Simulation summary

Task: estimate the DFT-HSE06 result for YScTl2Te4 (yttrium scandium thallium telluride) in P2/m.
Answer: cell volume 266.9 Å³, number of formula units Z 1 and volume per atom 33.36 Å³